When Cu vacancy in Cu2Ga2Se3S (C2) (in the growth that favours it most) is calculated with r²SCAN with HSE06 band edges, the energy of formation for net charge 0 with the electron chemical potential at the VBM is 0.44 eV and the energy of formation for net charge -1 with the electron chemical potential at the VBM is 0.48 eV.
We ran r²SCAN with HSE06 band edges on the Ge vacancy in Ga2 Ge2 O8 Sr1 (P2_1/c) (site 4e at 0.44 0.7 0.06, in the growth that favours it most) (remark: further charges may be stable) and found that its energy of formation for net charge +3 with the electron chemical potential at the VBM is 2.06 eV, its energy of formation for net charge +2 with the electron chemical potential at the VBM is 2.98 eV, its energy of formation for net charge +1 with the electron chemical potential at the VBM is 3.95 eV, its energy of formation for net charge 0 with the electron chemical potential at the VBM is 5.88 eV and its energy of formation for net charge -1 with the electron chemical potential at the VBM is 9.14 eV.
When H at an interstitial site in In2 O16 Rb2 Te6 (P-1) (in the growth that favours it most) is calculated with r²SCAN with HSE06 band edges, the energy of formation for net charge +1 with the electron chemical potential at the VBM is -1.69 eV, the energy of formation for net charge 0 with the electron chemical potential at the VBM is 1.15 eV and the energy of formation for net charge -1 with the electron chemical potential at the VBM is 4.78 eV.
We ran r²SCAN with HSE06 band edges on a Cd substitutional on In in bixbyite In2O3 (Ia-3) (site 24d at 0.28 0 0.25, in the growth that favours it most) and found that its energy of formation for net charge -1 with the electron chemical potential at the VBM is 3.03 eV.
We ran r²SCAN with HSE06 band edges on a Mg substitutional on Y in K-phase YSiO2N (C2/c) (site 4e at 0 0.01 0.25, in the growth that favours it most) (remark: further charges may be stable; By its imaginary polar vibration the perfect crystal would distort at 0 K, and these numbers are for the undistorted form) and found that its energy of formation for net charge 0 with the electron chemical potential at the VBM is 2.83 eV and its energy of formation for net charge -1 with the electron chemical potential at the VBM is 4.35 eV.
We ran r²SCAN with HSE06 band edges on Mg on Cu's site in CuZn3InS5 (P1) (site 1a at 0.5 0.87 0.4, in the growth that favours it most) (remark: further charges may be stable) and found that its energy of formation for net charge +1 with the electron chemical potential at the VBM is -0.95 eV and its energy of formation for net charge -1 with the electron chemical potential at the VBM is 3.43 eV.
When the Ba vacancy in BaMg2Sb2 (barium magnesium antimonide) (P-3m1) (in the growth that favours it most) is calculated with r²SCAN+rVV10 with HSE06 band edges, the energy of formation for net charge +2 with the electron chemical potential at the VBM is 2.71 eV, the energy of formation for net charge 0 with the electron chemical potential at the VBM is 2.20 eV, the energy of formation for net charge -1 with the electron chemical potential at the VBM is 2.23 eV and the energy of formation for net charge -2 with the electron chemical potential at the VBM is 2.35 eV.
When a Mg-on-Zn antisite defect in Mg2ZnO3 (magnesium zinc oxide) (P-3m1) (in the growth that favours it most) is calculated with r²SCAN with HSE06 band edges (remark: Its formation energy is below zero at every Fermi level, so either the crystal takes up this defect in bulk, or a competing phase that would limit it isn't listed), the energy of formation for net charge 0 with the electron chemical potential at the VBM is -0.33 eV.
We ran r²SCAN with HSE06 band edges on Ca vacancy in Ca2Al2O5 (Ima2) (in the growth that favours it most) (remark: further charges may be stable) and found that its energy of formation for net charge -1 with the electron chemical potential at the VBM is 4.23 eV and its energy of formation for net charge -2 with the electron chemical potential at the VBM is 5.66 eV.
We ran r²SCAN+rVV10 with HSE06 band edges on S on In's site in BiInS3 (Pnma) (in the growth that favours it most) and found that its energy of formation for net charge +1 with the electron chemical potential at the VBM is 0.30 eV, its energy of formation for net charge 0 with the electron chemical potential at the VBM is 1.65 eV and its energy of formation for net charge -1 with the electron chemical potential at the VBM is 3.05 eV.
We ran r²SCAN with HSE06 band edges on the Ta vacancy in Ta4Co5As5 (tantalum cobalt arsenide) (I-4) (in the growth that favours it most) and found that its energy of formation for net charge -1 with the electron chemical potential at the VBM is 2.52 eV, its energy of formation for net charge -2 with the electron chemical potential at the VBM is 3.64 eV and its energy of formation for net charge -3 with the electron chemical potential at the VBM is 5.29 eV.
We ran r²SCAN with HSE06 band edges on the O vacancy in B2 Ca1 O6 Sr2 (R-3m) (in the growth that favours it most) (remark: further charges may be stable; The perfect crystal gains by a distortion that a defect or a carrier set off in another calculation, so it is probably unstable at 0 K, and these numbers are for the undistorted form) and found that its energy of formation for net charge +2 with the electron chemical potential at the VBM is -4.06 eV, its energy of formation for net charge +1 with the electron chemical potential at the VBM is -1.39 eV and its energy of formation for net charge 0 with the electron chemical potential at the VBM is 1.65 eV.